CuNi2MgY3 in No. 59
functional: r²SCAN
unit cell volume (14 atoms): 294.4 Å³

HfW2O8 in C2/c
functional: r²SCAN
volume of the conventional unit cell: 562.3 Å³
number of formula units Z: 4

Ti4Ni2Pt3 in C2/m
functional: r²SCAN
unit-cell volume: 260.3 Å³
number of atoms in the cell: 18

ZrSc2B6 in No. 191
functional: r²SCAN
volume of the unit cell (Z = 1): 91.17 Å³
volume per atom: 10.13 Å³

B5N4P in No. 82
functional: r²SCAN
cell volume (20 atoms): 139.7 Å³
volume per atom: 6.986 Å³

PbAgBa4P in No. 123
functional: GGA-PBEsol
cell volume: 248.5 Å³
number of formula units Z: 1

SnO2 in C2221
functional: GGA-PBE
volume of the conventional unit cell (Z = 8): 563.6 Å³

ScYTe in No. 129
functional: SG4
unit cell volume (Z = 2): 144.9 Å³
volume per atom: 24.14 Å³